Computed values

formula; space group; system; method; remark; result
Pt4ZnSi3; Pm; -; r2SCAN meta-GGA; -; "energy above hull 0.0 meV/atom; cohesive energy 5.48 eV/atom; states at Fermi level 0.21 per eV per atom; unenhanced Sommerfeld coefficient 3.92 mJ/(mol K²); density 12.8 g/cm³; formation energy with spin-orbit coupling -0.679 eV/atom"
MnSiGe; Fmm2; -; PBEsol+DMFT; -; electronic heat capacity coefficient γ 35.58 mJ/(mol K²)
tetragonal Ti3Ni4Bi2Sb2; I-42m; -; r2SCAN meta-GGA; -; "vibrational entropy (50 K) 31 J/(mol K); vibrational entropy (100 K) 107 J/(mol K); vibrational entropy (200 K) 245 J/(mol K); vibrational entropy (298 K) 344 J/(mol K); vibrational entropy (600 K) 528 J/(mol K); vibrational entropy (1000 K) 667 J/(mol K)"
orthorhombic Sr2Cu3Si; Pmm2; -; r2SCAN meta-GGA; -; "energy above hull 79 meV/atom; cohesive energy 3.49 eV/atom; states at Fermi level 0.59 per eV per atom; unenhanced Sommerfeld coefficient 8.34 mJ/(mol K²); density 4.84 g/cm³"
glassy iron-cobalt-hafnium-zirconium (46 at.% Fe, 35 at.% Co, 10 at.% Hf and 9 at.% Zr); -; -; r2SCAN meta-GGA; "a learned potential made the glass; some cells are partly ordered"; "vibrational entropy at 300 K 3.84 k_B per atom; zero-point energy 33.5 meV/atom"
trigonal MgPdTeO6; P-31c; -; r2SCAN meta-GGA; -; "vibrational entropy (50 K) 5.4 J/(mol K); vibrational entropy (100 K) 27.0 J/(mol K); vibrational entropy (200 K) 83.7 J/(mol K); vibrational entropy (298 K) 139.5 J/(mol K); vibrational entropy (600 K) 269.1 J/(mol K); vibrational entropy (1000 K) 377.1 J/(mol K)"
orthorhombic LuAlO3; Pnma; -; r²SCAN, harmonic, at constant volume; -; harmonic heat capacity at 298 K by r2SCAN 90.0 J/(mol K)
orthorhombic CdSnAsP; I212121; element: Sn; a learned potential, harmonic, at constant volume, on a structure that the potential relaxed and DFT didn't; -; harmonic heat capacity at 298 K by a learned potential 92.4 J/(mol K)
cubic MoFe2Al; Fm-3m; (110)-oriented surface, 4.1 Å film; PBEsol+DMFT; not the ground state; electronic heat capacity coefficient γ 15.484 mJ/(mol K²)
monoclinic Ca3Ce2ZrN6; C2/m; -; r2SCAN meta-GGA; -; "vibrational entropy (50 K) 12 J/(mol K); vibrational entropy (100 K) 60 J/(mol K); vibrational entropy (200 K) 173 J/(mol K); vibrational entropy (298 K) 266 J/(mol K); vibrational entropy (600 K) 456 J/(mol K); vibrational entropy (1000 K) 605 J/(mol K)"
Y2CoCuC; P4/mmm; on the lattice of Y2CoPdC; PBEsol+DMFT; -; electronic heat capacity coefficient γ 5.945 mJ/(mol K²)
cubic Y3SnC; Pm-3m; -; r2SCAN meta-GGA; -; "vibrational entropy (50 K) 18.0 J/(mol K); vibrational entropy (100 K) 58.5 J/(mol K); vibrational entropy (200 K) 121.5 J/(mol K); vibrational entropy (298 K) 165.0 J/(mol K); vibrational entropy (600 K) 247.5 J/(mol K); vibrational entropy (1000 K) 310.0 J/(mol K)"
NbW7; P4/mmm; -; PBEsol+DMFT; -; electronic heat capacity coefficient γ 7.104 mJ/(mol K²)
cubic Sc2IrNi; Fm-3m; -; PBEsol+DMFT; -; electronic heat capacity coefficient γ 5.708 mJ/(mol K²)
monoclinic CuScSe2; C2/m; -; r2SCAN meta-GGA; -; "isochoric heat capacity (50 K) 32.0 J/(mol K); isochoric heat capacity (100 K) 67.2 J/(mol K); isochoric heat capacity (200 K) 89.2 J/(mol K); isochoric heat capacity (298 K) 94.8 J/(mol K); isochoric heat capacity (600 K) 98.4 J/(mol K); isochoric heat capacity (1000 K) 99.2 J/(mol K)"
cubic Pd3In; Pm-3m; +1.6% uniaxial strain along [111], other dimensions held; PBEsol+DMFT; -; electronic heat capacity coefficient γ 4.712 mJ/(mol K²)
rhombohedral Sc4RuPd2Zn; R-3m; -; PBEsol+DMFT; -; electronic heat capacity coefficient γ 11.032 mJ/(mol K²)
monoclinic Li2NiTiO4; P2/m; -; a learned potential, harmonic, at constant volume, without any electrons' part, on a structure that the potential relaxed and DFT didn't; -; harmonic heat capacity at 298 K by a learned potential 151.2 J/(mol K)
Lu2MnNi3Ge4; C222; -; PBEsol+DMFT; -; electronic heat capacity coefficient γ 18.67 mJ/(mol K²)
tetragonal Nb2Ni; I4/mcm; -; r2SCAN meta-GGA; -; "energy above hull 0.0 meV/atom; cohesive energy 6.01 eV/atom; states at Fermi level 1.18 per eV per atom; unenhanced Sommerfeld coefficient 8.34 mJ/(mol K²); density 8.69 g/cm³"
TaIrCuAl; F-43m; -; r2SCAN meta-GGA; -; "lowest optical phonon at the zone centre (negative if imaginary) 104.3 cm⁻¹; mean linear thermal expansion coefficient at 300 K 9.684 10⁻⁶/K; mean Grüneisen parameter at 300 K 2.464; heat capacity at constant pressure at 300 K 95.64 J/(mol K); entropy at 298.15 K 143.68 J/(mol K)"
monoclinic Sc3Au4Si2; C2/m; -; r2SCAN meta-GGA; -; "energy above hull 82 meV/atom; cohesive energy 4.65 eV/atom; states at Fermi level 0.38 per eV per atom; unenhanced Sommerfeld coefficient 8.01 mJ/(mol K²); density 9.95 g/cm³; formation energy with spin-orbit coupling -0.781 eV/atom"
monoclinic Hf3TaWReB4; Pm; -; r²SCAN, harmonic; -; "ratio of the lowest phonon gap's upper edge to its lower by r2SCAN (1 if there is no gap) 2.18; zero-point energy by r2SCAN 57.9 meV per atom; vibrational entropy at 298 K by r2SCAN 225 J/(mol K)"
tetragonal NiPtZnAl; P4mm; -; r2SCAN meta-GGA; -; "energy above hull 35 meV/atom; cohesive energy 4.50 eV/atom; states at Fermi level 0.39 per eV per atom; unenhanced Sommerfeld coefficient 3.64 mJ/(mol K²); density 11.09 g/cm³; formation energy with spin-orbit coupling -0.631 eV/atom"